Computed values

* Sr3IrO6 [P21/c], (10-1) surface plane, outermost layer O, subsurface O, from the bulk band edges: r2SCAN meta-GGA surface electron affinity (EA) 4.32 eV
* KCu(CO3)F [Pmc21]: r2SCAN shifted to the HSE06 gap lowest photon energy with direct absorption coefficient α_dir ≥ 1 μm⁻¹ 3.82 eV, theoretical absorption onset relative to the band gap 0.10 eV, lowest photon energy with direct absorption coefficient α_dir ≥ 10 μm⁻¹ 3.94 eV, linear absorption coefficient (direct transitions, 589 nm) 0.00 per μm, ideal solar cell efficiency for a 0.5 μm thick absorber with direct absorption only 0.2 %
* NaMoO(P2O7) [P212121]: r2SCAN+U linear pressure coefficient of E_g 27.1 meV/GPa, theoretical hydrostatic deformation potential of the gap (dE_g/dlnV) -0.74 eV, theoretical change in the smallest direct energy gap per unit volumetric strain -0.70 eV, logarithmic volume derivative of the magnetic moment -0.04, bulk modulus 27.4 GPa
* SrGeSe2 [Pmc21], at 600 K: r2SCAN+rVV10 cutoff frequency for 50% of the phonon heat transport 50 cm^-1, cutoff frequency for 90% of the phonon heat transport 120 cm^-1
* YCoGe2 [Cmcm]: r2SCAN meta-GGA frequency-pressure slope of the highest phonon mode 3.8 cm-1/GPa, Gruneisen parameter of the highest phonon mode 1.33, min. Grüneisen γ (modes ≥ 50 cm-1) 0.8, bulk modulus B 113 GPa
* BaCoTeO6 [C2]: r2SCAN+U electron effective mass perpendicular to the bc plane 7.2 m_e
* TiTc4Al [Cmmm]: r2SCAN meta-GGA electric field gradient (EFG) V_zz at titanium nuclei -1.25 ×10²¹ V/m², η of the EFG at Ti 0.30, unsigned quadrupole coupling constant (QCC) of Ti 7.48 MHz, highest nuclear quadrupole resonance frequency of titanium 1.59 MHz, electric field gradient (EFG) V_zz at aluminum nuclei 0.55 ×10²¹ V/m², η of the EFG at Al 0.12
* Y3CuSnS7 [P63], at T = 300 K: r2SCAN meta-GGA κ_lat 1.2 W/(m K), isotopically pure lattice thermal conductivity 1.2 W/(m K), polycrystalline lattice thermal conductivity (100 nm grain size) 0.95 W/(m K), thermal diffusivity due to phonons 0.68 mm²/s, volumetric heat capacity at constant volume 1.77 MJ/(m³ K), anharmonic phonon linewidth as a percentage of phonon frequency (weighted by heat capacity) 2.4
* LiLaO2 [P21/c]: r2SCAN meta-GGA unsigned quadrupole coupling constant (QCC) of La 36.9 MHz, highest nuclear quadrupole resonance frequency of lanthanum 7.17 MHz
* Hf3ZrO8 [P-4m2], -3% biaxial strain in the (001) plane, other dimensions held: r2SCAN meta-GGA (remark: doubtful) strain energy 43.90 meV per atom
* TaNiB2 [Pnma]: r2SCAN meta-GGA volume-normalized absorption cross section of a small nanosphere in water (400–700 nm) 14 μm²/μm³, volume-normalized absorption cross section of a small nanosphere in water (700–1350 nm) 4.5 μm²/μm³
* Li(NH3)I [Cmc21], electrons: r2SCAN + SOC S (900 K, doping 1e+18 cm⁻³) -518 μV/K, S (900 K, doping 1e+19 cm⁻³) -322 μV/K, S (900 K, doping 1e+20 cm⁻³) -143 μV/K
* AlGa3AsSb3 [P3m1]: PET-OMat-S (machine-learned potential) bulk modulus 47 GPa
* MgGeAs2 (110) on GaAs (110): r2SCAN+rVV10 with HSE06 band edges hole barrier from the film into the substrate -0.330 eV, electron barrier from the substrate into the film -0.123 eV
* Cs4PtP2 [R-3m]: r2SCAN+rVV10 V/N 41.0 A^3/atom
* Li7UO6 [R3]: r2SCAN+U (remark: without LO-TO splitting) ω_max(Γ) 702 cm^-1
* NaPuAs2O7 [P1]: r2SCAN meta-GGA theoretical E_g^dir 1.64 eV, theoretical band-gap energy (incl. SOC) 1.40 eV
* MgZrGa2 [P4/mmm]: r2SCAN meta-GGA Zr 4d electron count per atom (filled states) 3.5, centroid of the occupied Zr 4d PDOS (E_F = 0) -2.22 eV, Ga 4s electron count per atom (filled states) 1.2, centroid of the occupied Ga 4s PDOS (E_F = 0) -6.83 eV, Ga 4p electron count per atom (filled states) 2.4, centroid of the occupied Ga 4p PDOS (E_F = 0) -3.22 eV
* RbK4CuO2Te [P4/mmm]: r2SCAN meta-GGA wavenumber of the lowest-lying optical phonon at the Brillouin zone centre (negative if imaginary) 64.28 cm^-1, direction-averaged optical dielectric constant 3.215, mean long-wavelength refractive index 1.793
* MgAuZn2 [I4/mmm], (100) surface plane, t_film = 4.0 Å: HISS+SOC (remark: doubtful: it includes the strain energy of another functional's geometry) surface energy σ 0.95 J m-2
* AlGaAs2 (100) [zincblende (110)] on Ba3P2O8 (0001): r2SCAN+rVV10 with HSE06 band edges hole barrier from the film into the substrate 0.36 eV, electron barrier from the substrate into the film -4.95 eV
* ScHfAg [Cmcm]: r2SCAN meta-GGA absorptive part of the interband relative permittivity at 3 eV 13, absorptive part of the interband relative permittivity at 5 eV 5.7
* NbNi9Si2 [P4/mmm]: r2SCAN meta-GGA (remark: metallic, and in good metals electrons carry most of the heat) Pugh ratio (K/G) 2.17, v_l 6.66 km/s, v_t 3.56 km/s, Debye sound velocity v_D 3.97 km/s, Debye temperature 532 K, theoretical minimum κ_L 1.6 W/(m K)
* V2RhPd [P4/mmm]: r2SCAN + SOC MCA constant 0.34 MJ/m³, E_MCA 0.058 meV per magnetic atom